Task: estimate the PBEsol result for CrBaSO [#11].
Answer: conventional cell volume 149.3 Å³, number of formula units Z 2 and volume per atom 18.66 Å³